r2SCAN with HSE06 band edges gives Fe_Mg in BaMgF₄ [Cmc2₁] a zero-phonon line for hole capture in charge state 0 of 4.94 eV, a Franck–Condon relaxation energy on hole trapping by the 0 charge state of 1.87 eV, a mean phonon energy Eph for capture of a hole by the 0 charge state of 50 meV, a S (Huang–Rhys, lower bound) for h⁺ capture at q = 0 of 37.2 and a peak emission energy Eem for hole capture at charge 0 (if radiative) of 3.07 eV.

r2SCAN+rVV10 with HSE06 band edges predicts that V_Te in ordered Cd₀.₇₅Zn₀.₂₅Te [P-43m] has a zero-phonon line for hole capture in charge state -2 of 1.30 eV, a Franck–Condon relaxation energy on hole trapping by the -2 charge state of 0.18 eV, a mean phonon energy Eph for capture of a hole by the -2 charge state of 17 meV, a classical hole capture barrier (q = -2) of 1.79 eV, a peak emission energy Eem for hole capture at charge -2 (if radiative) of 1.12 eV and a luminescence band width at 300 K for capture of a hole by the defect with charge -2 of 0.23 eV.

r2SCAN with HSE06 band edges gives N_O in La₂Hf₂O₇ pyrochlore (Wyckoff position 8a (0.12, 0.12, 0.12)) a zero-phonon energy for electron capture at a centre of charge 0 of 4.42 eV, a reorganization energy for electron capture by the q = 0 defect of 0.88 eV, an average phonon energy ⟨ħω⟩ for electron trapping at a defect of charge 0 of 55 meV, a HR factor S, lower limit (e⁻ capture, charge state 0) of 16.1, a classical barrier for nonradiative electron capture in the 0 charge state of 3.55 eV and a free-to-bound emission peak (radiative electron capture, initial q = 0) of 3.54 eV.

r2SCAN+rVV10 with HSE06 band edges predicts that V_Ga in BaGaAlTe₄ [P4/nbm] (remark: further charges may be stable) has a zero-phonon energy for electron capture at a centre of charge +2 of 1.34 eV, a reorganization energy for electron capture by the q = +2 defect of 0.45 eV, a free-to-bound emission peak (radiative electron capture, initial q = +2) of 0.89 eV and an emission bandwidth at 300 K for electron capture by a center of charge +2 of 0.36 eV.

r2SCAN with HSE06 band edges predicts that Ru_C in Si₂(CN₂)N₂ [Aea2] has a zero-phonon energy for electron capture at a centre of charge 0 of 3.18 eV and an emission bandwidth at 300 K for electron capture by a center of charge 0 of 0.84 eV.

r2SCAN with HSE06 band edges gives Nb_Zr in Zr₃SiO₈ [I-42m] (crystallographic site 4d, (x, y, z) = (0, 0.5, 0.25)) a zero-phonon line for hole capture in charge state 0 of 3.89 eV, a Franck–Condon relaxation energy on hole trapping by the 0 charge state of 0.88 eV, a mean phonon energy Eph for capture of a hole by the 0 charge state of 84 meV, a S (Huang–Rhys, lower bound) for h⁺ capture at q = 0 of 10.4, a classical hole capture barrier (q = 0) of 2.58 eV and a peak emission energy Eem for hole capture at charge 0 (if radiative) of 3.01 eV.

r2SCAN with HSE06 band edges gives interstitial N in Ga2AlN3 [Imm2] a zero-phonon line for hole capture in charge state 0 of 2.37 eV and a Franck–Condon relaxation energy on hole trapping by the 0 charge state of 1.55 eV.

r2SCAN with HSE06 band edges predicts that Al_Si in BaGa₂Si₂O₈ [C2/c] (Wyck. 8f, x/a = 0.14, y/b = 0.07, z/c = 0.9) (remark: further charges may be stable) has a zero-phonon energy for electron capture at a centre of charge 0 of 4.70 eV, a reorganization energy for electron capture by the q = 0 defect of 1.73 eV, an average phonon energy ⟨ħω⟩ for electron trapping at a defect of charge 0 of 57 meV, a free-to-bound emission peak (radiative electron capture, initial q = 0) of 2.97 eV and an emission bandwidth at 300 K for electron capture by a center of charge 0 of 0.83 eV.